Computed values

We ran DFT (r2SCAN) on trigonal PdPt$_3$S$_6$Tl$_2$ (space group No. 164) and found that its cell volume (12 atoms) is 261.8 Å³ and its volume per atom is 21.82 Å³.

When La2Au4Zn2GaSn (space group C222) is calculated with optB88-vdW, the conventional cell volume is 448.2 Å³, the number of formula units Z is 2 and the volume per atom is 22.41 Å³.

We ran PET-OMat-S (machine-learned potential) on FeCo3Pt2 (space group P2/m) and found that its volume of the unit cell (Z = 1) is 76.65 Å³.

We ran PET-OMat-S (machine-learned potential) on tetragonal CoMgO$_2$ (space group No. 123) and found that its volume of the unit cell is 40.13 Å³ and its number of formula units Z is 1.

When hexagonal B$_6$MgNb$_2$ (space group No. 191) is calculated with PET-MAD-S 1.6 (machine-learned potential), the cell volume V (9 atoms) is 82.72 Å³.

When rhombohedral N$_2$Zr$_3$ (space group No. 166) is calculated with DFT (PBEsol), the unit cell volume (hexagonal axes) is 212.9 Å³ and the number of atoms in the cell is 15.

When tetragonal Cu$_5$SiSn (space group No. 123) is calculated with SevenNet-0 (machine-learned potential), the unit cell volume is 99.97 Å³, the number of atoms in the cell is 7 and the volume per atom is 14.28 Å³.

When monoclinic IrSbSe (space group No. 14) is calculated with PET-MAD-S 1.6 (machine-learned potential), the cell volume V is 251.8 Å³ and the number of formula units Z is 4.

We ran PET-OMAD-S (machine-learned potential) on antifluorite Na2Se (space group Fm-3m) and found that its volume of the unit cell (Z = 4) is 312.0 Å³.

We ran BLYP on Tl3AsS4 (space group Pnma) (remark: it relaxed far from the starting structure) and found that its volume of the unit cell (32 atoms) is 1151 Å³ and its volume per atom is 35.98 Å³.

We ran DFT (r2SCAN) on monoclinic K$_4$LiNb$_3$O$_{10}$ (space group No. 8) and found that its unit cell volume (Z = 2) is 525.6 Å³ and its volume per atom is 14.60 Å³.

We ran DFT (r2SCAN) on rhombohedral AsF$_6$In (space group No. 148) and found that its volume of the conventional unit cell (hexagonal axes, Z = 3) is 363.1 Å³.

When orthorhombic Be$_2$HgSeTe$_2$ (space group No. 21) is calculated with DFT (PBEsol), the volume of the conventional unit cell (12 atoms) is 260.9 Å³.

We ran DFT (r2SCAN) on monoclinic CaGe$_2$Mg$_3$ (space group No. 12) and found that its volume of the conventional unit cell (24 atoms) is 538.3 Å³ and its volume per atom is 22.43 Å³.

When berthierite (FeS$_4$Sb$_2$) (space group No. 62) is calculated with vdW-DF-cx, the unit cell volume (Z = 4) is 536.5 Å³ and the volume per atom is 19.16 Å³.

When triclinic Al$_{20}$Li$_4$O$_{31}$ (space group No. 1) is calculated with DFT (r2SCAN), the unit cell volume is 492.8 Å³ and the number of formula units Z is 1.

We ran DFT (r2SCAN) on monoclinic LiO$_2$Sb (space group No. 15) and found that its unit cell volume is 256.8 Å³, its number of formula units Z is 4 and its volume per atom is 16.05 Å³.

We ran r2SCAN+D3(BJ)-ATM on monoclinic Se$_8$SnTaZr$_2$ (space group No. 6) and found that its unit cell volume is 304.8 Å³ and its number of atoms in the cell is 12.

When Cu2SnGeO6 (space group Pmm2) is calculated with HSE06+D3(BJ) (remark: not the ground state), the unit cell volume is 118.6 Å³, the number of formula units Z is 1 and the volume per atom is 11.86 Å³.

When trigonal Ge$_5$Pb$_3$ (space group No. 156) is calculated with PET-OMat-S (machine-learned potential) (remark: doubtful: it relaxed to a cell whose proportions differ from the given one's by over 8%), the cell volume is 239.7 Å³ and the number of formula units Z is 1.

When hexagonal NaSe$_2$Tl (space group No. 187) is calculated with DFT (LDA), the unit-cell volume (Z = 1) is 104.9 Å³ and the volume per atom is 26.23 Å³.

We ran rev-vdW-DF2 on CNb$_2$Sb MAX phase and found that its cell volume (8 atoms) is 127.8 Å³ and its volume per atom is 15.97 Å³.

When trigonal Mg$_2$Se$_5$TeZn$_4$ (space group No. 143) is calculated with hybrid DFT (HSE06), the volume of the unit cell is 302.3 Å³ and the number of formula units Z is 1.

When monoclinic FLaTe (space group No. 12) is calculated with PET-MAD-S 1.6 (machine-learned potential), the volume of the conventional unit cell is 343.4 Å³ and the number of atoms in the cell is 12.

We ran DFT (r2SCAN) on monoclinic Sc$_3$Se$_2$Te$_2$ (space group No. 12) and found that its unit cell volume (Z = 2) is 356.7 Å³.

When cubic Nb$_7$Ni (space group No. 229) is calculated with DFT (LDA), the cell volume V is 258.1 Å³ and the number of formula units Z is 2.

When rhombohedral C$_3$Mo$_4$ (space group No. 166) is calculated with PET-OMAD-S (machine-learned potential), the volume of the unit cell (hexagonal axes, Z = 3) is 233.7 Å³.

We ran rVV10 on triclinic C$_3$Se$_8$ (space group No. 2) and found that its conventional cell volume (Z = 2) is 524.0 Å³.

We ran DFT (r2SCAN) on rhombohedral GeOs$_4$Si$_3$ (space group No. 146) and found that its cell volume (hexagonal axes) is 332.3 Å³ and its number of formula units Z is 3.

We ran revPBE on CuPt-ordered AsGa$_2$P (space group No. 160) and found that its volume of the unit cell (hexagonal axes) is 276.3 Å³, its number of formula units Z is 3 and its volume per atom is 23.03 Å³.

When tetragonal GeSeSnTe (space group No. 99) is calculated with SOGGA11, the cell volume V is 103.3 Å³ and the number of formula units Z is 1.

When CaMgHfZrN4 (space group P2/m) is calculated with DFT (LDA), the volume of the conventional unit cell (8 atoms) is 94.82 Å³.